Calculations on BaVNiP2 (No. 119) with DFT (PBEsol) yield a lattice constant a of 3.862 Å, a cell length c of 12.51 Å, a crystallographic density D_x of 5.499 g/cc, an average nearest-neighbor distance of 2.500 Å, a min. Ba–1NN distance of 3.319 Å and a maximum distance from Ba to its first-shell neighbors of 3.862 Å. With r2SCAN meta-GGA, we obtain for Rh replacing Zr in pyrochlore-type lanthanum zirconate (1 out of 8) a net magnetic moment of the simulation cell (spin only) of 1 Bohr magnetons and a max. atomic spin moment m_s of 0.644 Bohr magnetons. With r2SCAN+DMFT at 600 K with a fixed double counting, we obtain for Pd9Pb (No. 65) (double counting: fixed, bands: r2scan, kelvin: 600) a magnetic-ion character at the poorer band edge in DMFT, set to 0 if gapless or if a wide band determines the gap of 0.00 %. With r2SCAN meta-GGA, we obtain for CaIr2Sb2 (No. 129) an unscreened Drude plasma energy of 3.80 eV, a minimum unscreened plasma energy over polarizations of 2.40 eV, a position of the lowest plasmon resonance of 17.32 eV, a plasmonic quality factor −ε_1/ε_2 at 633 nm of 0.29, a percentage of solar radiation absorbed by an opaque slab of 46 % and a VLT (10 nm film) of 40 %. Calculations on Al2GeTe4 (No. 82) with r2SCAN+rVV10 yield an E_hull of 98 meV atom⁻¹, an energy of cohesion of 3.38 eV/atom, a crystallographic density D_x of 4.55 g/cc and a spin-orbit-corrected formation energy per atom of -0.289 eV/atom. Calculations on hole-type charge carriers in tellurium dioxide (No. 2) with r2SCAN + spin-orbit coupling yield a maximum PF/τ at 300 K of 17 ×10¹⁰ W/(m K² s), a maximum PF/τ at 600 K of 20 ×10¹⁰ W/(m K² s) and a maximum PF/τ at 900 K of 19 ×10¹⁰ W/(m K² s). Calculations on a film of silver(III) oxide (010) on copper gallium diselenide (103) with r2SCAN+rVV10 yield an ideal work of separation (W_sep) of 2.97 J/m², a smallest cross-interface atomic separation of 1.68 Å and an interface dipole of 0.639 eV. With r2SCAN meta-GGA, we obtain for a randomly mixed alloy of Sc0.233Mg0.767Se (No. 225) a formation energy of -1.5 eV/atom. With HSE06 hybrid DFT, we obtain for Si at an interstitial site in B-tantala (No. 15) a (4+/3+) charge transition level above the VBM of 3.92 eV and a (4+/3+) charge transition level below the CBM of 0.79 eV. Calculations on Ti2AlC (No. 166) (-1.5% (11-20) biaxial strain) with PET-OMat-S (machine-learned potential) yield an E(ε) − E(0) of 6.140 meV atom⁻¹ and a direction-averaged in-plane stress σ_ip (positive for tension) of -4.777 GPa. With r2SCAN meta-GGA, we obtain for MoAlSi (No. 43) a product of resistivity and electron mean free path along the least favourable axis of 19.1 ×10⁻¹⁶ Ω m². Calculations on amorphous Ni56Si23Mo21 with r2SCAN meta-GGA (remark: a learned potential made the glass; this method failed its lab check) yield a κ_tot(300 K) of 5.42 W/mK, an electronic thermal conductivity κ_e at T = 300 K of 4.65 W/mK and a vibrational thermal conductivity κ_vib (300 K) of 0.77 W/mK. Calculations on Mg3ZnAl12 (P4/mmm) with r2SCAN meta-GGA yield a reflectance (λ = 450 nm) of 89 %, a reflectance (λ = 550 nm) of 88 %, a reflectance (λ = 633 nm) of 85 % and a reflectance (λ = 650 nm) of 83 %. With r2SCAN meta-GGA, we obtain for Sr2PdZn3 (Pmm2) a modulus of elasticity in shear of 17.5 GPa, a Young's modulus E of 46.4 GPa, a Poisson ratio (ν) of 0.33, a crystallographic density D_x of 5.37 g/cc, a bulk modulus under hydrostatic loading of 42.1 GPa and an A_U of 0.23. Calculations on Li5Cr2N5 (No. 2) with r2SCAN meta-GGA yield a number of 3d electrons per chromium atom in filled states of 4.3, an occupied Cr 3d band center relative to the Fermi level of -4.34 eV, a number of 2p electrons per nitrogen atom in filled states of 4.3 and an occupied N 2p band center relative to the Fermi level of -3.97 eV. With r2SCAN+rVV10, we obtain for AuSb (No. 63) a plasma energy of 6.72 eV, a Fermi-surface rms average of v_F of 9.96 ×10⁵ m/s, a ρ_0 × λ of 11.5 ×10⁻¹⁶ Ω m², a lowest Drude plasma frequency of 4.26 eV, a largest intraband plasma frequency of 8.45 eV and a resistivity scaling figure of merit ρλ for the best axis of 8.08 ×10⁻¹⁶ Ω m². With r2SCAN meta-GGA, we obtain for TaV4Sb4 (No. 87) a mean Bader effective charge Q_B of Ta of 0.31 e, a mean Bader effective charge Q_B of V of 0.76 e and a mean Bader effective charge Q_B of Sb of -0.84 e. With r2SCAN meta-GGA, we obtain for the 193Ir Mössbauer spectrum of BaIr2Ge2 (No. 14) a site-averaged isomer shift δ_IS (rel. to Ir metal) of -0.12 mm/s. With r2SCAN meta-GGA, we obtain for RhPtGaAl (No. 99) an absorption cross section per particle volume (C_abs/V) for a small sphere immersed in water, 400 to 700 nm of 23 μm²/μm³ and an absorption cross section per particle volume (C_abs/V) for a small sphere immersed in water, 700 to 1350 nm of 5.5 μm²/μm³. With PBEsol + spin-orbit coupling, we obtain for Rh6SnSb (No. 225) a SC gap of 0.058 meV, a London length λ_L of 61 nm, a coherence length ξ of 710 nm, a phonon-enhanced Sommerfeld coefficient of 29 mJ/(K² mol of formula units), a DOS at E_F summed over both spin channels of 1.07 per eV per atom and an unscreened plasma frequency of 3.8 eV. Calculations on Ti3Ni4As4 (Pm) with r2SCAN meta-GGA (remark: metallic, and in good metals electrons carry most of the heat) yield a B/G ratio of 2.03, a speed of longitudinal sound waves of 5.97 km/s, a sound velocity v_T (shear mode) of 3.26 km/s, an average elastic wave velocity v_m of 3.63 km/s, a Debye temperature of 444 K and a minimum lattice contribution to the thermal conductivity of 1.2 W/mK. Calculations on Y2ScN3 (No. 71) with r2SCAN meta-GGA yield an electron DOS effective mass of 0.65 mₑ, a conduction band effective density of states N_c at 300 K of 1.3e+19 per cm³, an energy difference between the first and second conduction bands of 1.91 eV, a hole effective mass m_h* of 0.51 mₑ, a density of states effective mass of holes of 0.96 mₑ and an effective valence band density of states (300 K) of 2.4e+19 per cm³. With r2SCAN meta-GGA, we obtain for KCuSe (No. 194) a lowest Γ-point phonon frequency excluding acoustic modes (imaginary reported as negative) of 45.52 1/cm, a direction-averaged lattice contribution to the thermal conductivity at 300 K of 3.100 W/mK, a κ_L (⊥ c, 300 K) of 3.877 W/mK, a lattice thermal conductivity parallel to c (300 K) of 1.547 W/mK and an isotopically pure lattice thermal conductivity κ_pure at 300 K, averaged over x, y and z of 3.148 W/mK. Calculations on PtAg3 (No. 194) (relaxed from Cmcm) with EAM (force field) (remark: without LO-TO splitting) yield a highest phonon wavenumber at q = 0 (without LO–TO splitting) of 184 1/cm. Calculations on Li7I8 (No. 12) with r2SCAN+D4 yield a lowest zone-center optical phonon frequency of 13 1/cm, a highest zone-centre phonon wavenumber with the longitudinal-optical (LO) correction of 283 1/cm and a smallest eigenvalue of the total (electronic + ionic) static dielectric tensor of 14.13. With r2SCAN meta-GGA, we obtain for strontium yttrium oxide (No. 63) a high-frequency dielectric constant ε_∞ of 3.82, a lattice contribution to the static dielectric constant of 14.2, an optical index n of 1.96, an optical birefringence of 0.072, a normal-incidence reflectance below the band gap of 0.104 and an α_e of 12.0 Å³ per formula unit. Calculations on CrMoO4 (No. 109) with r2SCAN+U yield a maximum on-site magnetic moment of 2.41 Bohr magnetons, a μ_0M of 0.73 T and a lowest energy among non-FM spin configurations, referenced to FM of 18 meV per magnetic atom. With r2SCAN+rVV10, we obtain for a-HfYOx (Hf:Y = 85:15) (remark: a learned potential made the glass) a Cahill minimum lattice thermal conductivity at 300 K of 0.89 W/mK, a Cahill-Pohl lower limit to the thermal conductivity at high T of 0.98 W/mK, a longitudinal wave velocity of 4.70 km/s and a transverse sound speed c_T of 2.42 km/s. With r2SCAN meta-GGA, we obtain for Ta4Mn3Ru (No. 47) a mean Bader effective charge Q_B of Ta of 0.86 e, a mean Bader effective charge Q_B of Mn of -0.67 e and a mean Bader effective charge Q_B of Ru of -1.45 e. Calculations on ReGe2 (C2/m) with r2SCAN meta-GGA yield an unscreened Drude plasma energy of 1.91 eV, a minimum unscreened plasma energy over polarizations of 1.43 eV, a position of the lowest plasmon resonance of 20.55 eV, a percentage of solar radiation absorbed by an opaque slab of 56 %, a VLT (10 nm film) of 33 % and a width of the hyperbolic region of 0.00 eV. With HSE06+D3, we obtain for C14H14F2N2OZn (No. 2) a cell volume per atom of 10 Å³/atom. Calculations on amorphous Ge36As21Te27S16 with r2SCAN with HSE06's shift (remark: a learned potential made the glass) yield a n(1550 nm) of 3.997.